Computed values

Formula	Symmetry	Case	Functional	Remark	Result
orthorhombic InAl2NP2	#44	at a pressure of 8 GPa	r2SCAN	-	volume per atom 17.1 Å3/atom
CeZnB5O10	P21/c	-	r2SCAN+U	-	electric field gradient Vzz at Zn 5.68 ×10²¹ V/m²; electric field gradient asymmetry η at the zinc nucleus 0.32; Zn quadrupolar coupling magnitude 16.8 MHz; highest Zn NQR frequency 4.93 MHz
Ag3TeSe3Cl	R3m	-	r2SCAN+rVV10 shifted to the HSE06 gap	-	n(E ⊥ c) at 589 nm 3.35; RI at 589 nm (along c) 2.70
orthorhombic HfTa2Mo	#71	-	r2SCAN	-	real dielectric function ε1(633 nm) 0.76; optical dielectric constant (imaginary part, 633 nm) 18
rhombohedral Cu3Pt3Te8	#166	-	r2SCAN+rVV10	-	interband contribution to ε2 at 0.5 eV 27; interband contribution to ε2 at 0.75 eV 20; interband contribution to ε2 at 1 eV 21; interband contribution to ε2 at 1.25 eV 19; interband contribution to ε2 at 1.5 eV 21; interband contribution to ε2 at 2 eV 17
hexagonal LaLi3Al2	#191	-	PBEsol+SOC	doubtful: it includes the strain energy of another functional's geometry	formation energy from the elements -0.09 eV per atom
orthorhombic Sr9Cd4Bi9	#55	-	PBEsol	-	D(E) averaged from about 0.4 eV below to about 0.4 eV above EF 0.275 states/eV per atom
Mg3Sn5	P4/mmm	-	r2SCAN	-	NN Mg–Sn separation 3.15 angstrom
Nb3Co	Pm-3n	Rh substituting for Co, 1 in 8	LDA	-	D(E) averaged from about 0.4 eV below to about 0.4 eV above EF 1.058 states/eV per atom
orthorhombic Bi2ClF5	#71	-	HSE06	-	computed direct band gap 5.25 eV; bandgap calculated with spin–orbit coupling (SOC) 4.10 eV; computed Eg^dir (with SOC) 4.10 eV
tetragonal Na3AsS4	#114	-	r2SCAN shifted to the HSE06 gap	-	n(E ⊥ c) at 589 nm 2.19; RI at 589 nm (along c) 2.17
cubic TaRuAs	#216	Te atom occupying an As lattice site	DD-RSH-CAM	-	(+1/0) charge transition level above the VBM 1.12 eV; (+1/0) charge transition level below the CBM 0.00 eV
trigonal KIrZnH6	#149	-	r2SCAN	-	Zn quadrupolar coupling magnitude 33.2 MHz; highest Zn NQR frequency 9.95 MHz; electric field gradient Vzz at H 1.29 ×10²¹ V/m²; electric field gradient asymmetry η at the hydrogen nucleus 0.28; H quadrupolar coupling magnitude 0.089 MHz; highest H NQR frequency 0.073 MHz
orthorhombic ZrSn2	#70	-	r2SCAN	-	bandgap calculated with spin–orbit coupling (SOC) 0.00 eV
tetragonal Nb4CrN5	#87	(100) facet, thickness t = 10.3 Å	HSE06	doubtful: it includes the strain energy of another functional's geometry	surface formation energy 1.42 J/m²
monoclinic BaTlInAs2	#12	-	r2SCAN+rVV10	-	electric field gradient Vzz at Ba 3.39 ×10²¹ V/m²; electric field gradient asymmetry η at the barium nucleus 0.34; Ba quadrupolar coupling magnitude 19.3 MHz; highest Ba NQR frequency 9.84 MHz; electric field gradient Vzz at Tl -14.2 ×10²¹ V/m²; electric field gradient asymmetry η at the thallium nucleus 0.65